Calculated properties

Formula & Symmetry & System & Method & Remark & Result \\
\hline
rhombohedral Ga$_{4}$Ni$_{3}$Sr$_{3}$ & #160 & - & r2SCAN & - & shear modulus G 31.8 GPa; Young modulus 82.1 GPa; negative ratio of transverse to axial strain 0.29; ρ$_{calc}$ 5.60 g/cc; bulk modulus of elasticity 65.1 GPa; universal anisotropy index (5G_V/G$_{R}$ + K$_{V}$/K$_{R}$ − 6) 0.29 \\
rhombohedral CIn$_{2}$Ti$_{2}$ & #166 & - & r2SCAN & - & Ti 3d partial density of states at the Fermi level per eV per Ti atom 0.66; In 5s partial density of states at the Fermi level per eV per In atom 0.043; In 5p partial density of states at the Fermi level per eV per In atom 0.27; C 2p partial density of states at the Fermi level per eV per C atom 0.039 \\
cubic F$_{3}$Sc & - & substitutional Zr impurity at the Sc site (Zr$_{Sc}$) & r²SCAN with HSE06 band edges & - & zero-phonon line energy E$_{ZPL}$ for capture of a hole by the defect with charge 0 7.68 eV; structural relaxation energy after a defect of charge 0 captures a hole 1.13 eV; average phonon energy for hole capture in charge state 0 81 meV; lower bound to the Huang-Rhys S factor for hole capture at a centre in charge state 0 14.0; ΔE$_{b}$ (classical, nonradiative hole capture, q = 0) 9.49 eV; peak emission energy E$_{em}$ for hole capture at charge 0 (if radiative) 6.55 eV \\
orthorhombic Ba$_{3}$Ca$_{5}$ & #65 & - & r2SCAN & - & ρ$_{calc}$ 2.48 g/cc \\
trigonal Al$_{2}$C$_{2}$Ca(01$\bar{1}$1) slab & #164 & - & r2SCAN & - & surface ionization energy 3.29 eV \\
monoclinic Mn$_{2}$Se$_{6}$Ti & #12 & - & r²SCAN+rVV10 & has imaginary modes; may be too low, without LO-TO splitting & maximum phonon frequency 309 cm⁻¹ \\
orthorhombic Nb$_{2}$Ti & #63 & - & r²SCAN+SOC & - & N(E) within ~0.4 eV of E$_{F}$ 1.411 states/eV per atom \\
monoclinic BrHK$_{2}$O & #11 & interstitial H (H$_{i}$), at the defect's most favorable μ limit & r²SCAN with HSE06 band edges & - & formation energy at the VBM for charge state +1 -1.78 eV; formation energy at the VBM for charge state 0 1.64 eV; formation energy at the VBM for charge state -1 6.13 eV \\